Simulation summary

| compound | space group | case | functional | calculated band gap [eV] |
|---|---|---|---|---|
| SnK5Sb3 | P21/c | - | hybrid DFT (HSE06) | 1.15 |
| C10Cl8 | P21/c | - | r²SCAN+D4 | 2.33 |
| TaBa2N3 | Cmce | - | hybrid DFT (HSE06) | 2.88 |
| SnxS1−xO2 (x = 0.929) | P42/mnm | chemically disordered alloy | hybrid DFT (HSE06) | 2.16 |
| AlScSi2 | I-4m2 | - | DFT (r2SCAN) | 0.00 |
| CsK3Ag2Sb2 | Pm | - | r²SCAN+rVV10 | 1.30 |
| C4H10N8O6Sr | P-1 | - | hybrid DFT (HSE06) | 2.93 |
| BaCa2Si3O9 | P-1 | - | DFT (r2SCAN) | 5.49 |
| C14H18BrNO4S | P21 | - | hybrid DFT (HSE06) | 5.23 |
| Sn5STe4 | R-3m | +2% biaxial strain in the (10-10) plane | DFT-PBEsol | 0.00 |
| KScS2O8 | P-3m1 | - | hybrid DFT (HSE06) | 6.12 |
| Li3In3Sn5 | P-43m | - | HSEsol | 0.00 |
| Ca3PdAg3 | C2/m | - | DFT (r2SCAN) | 0.00 |
| Au2CsSbSe4 | I222 | - | hybrid DFT (HSE06) | 1.60 |
| BiMg2InO6 | R3 | - | hybrid DFT (HSE06) | 2.60 |
| Sn2Rh2Ca | I4/mmm | - | hybrid DFT (HSE06) | 0.00 |
| Na3Cr2H9 | P-3m1 | - | hybrid DFT (HSE06) | 4.74 |
| BaMnO(BO3) | Pnma | - | hybrid DFT (HSE06) | 3.43 |
| Mo3BaTe3 | P63/m | - | r²SCAN+rVV10 | 0.00 |
| Ni3SiS4 | C2 | - | DFT (r2SCAN) | 0.00 |
| GaPbF5 | C2/c | - | hybrid DFT (HSE06) | 6.26 |
| GaHg2AgSe3S | Cm | - | evGW@r²SCAN | 0.48 |
| C10H8N2Se | P-1 | - | hybrid DFT (HSE06) | 3.79 |
| IrSbTe | P213 | - | hybrid DFT (HSE06) | 1.22 |
| PaCe4O10 | I4/mmm | - | hybrid DFT (HSE06) | 0.00 |
| SnCr2RbO8 | C2/m | - | hybrid DFT (HSE06) | 0.00 |
| AlB4As3P2 | Fmm2 | - | hybrid DFT (HSE06) | 0.38 |
| Mg2KCsAs2 | P4mm | - | DD-RSH-CAM | 2.02 |
| Ni2Ge3O8 | R-3m | - | r²SCAN+U | 3.47 |
| ZnxMn1−xV2O4 (x = 0.5) | I41/a | chemically disordered alloy | hybrid DFT (HSE06) | 2.59 |
| Na2H4InO4I | P4/nmm | - | DFT (LDA) | 2.95 |
| Ti3GeO8 | P-4m2 | - | hybrid DFT (HSE06) | 3.59 |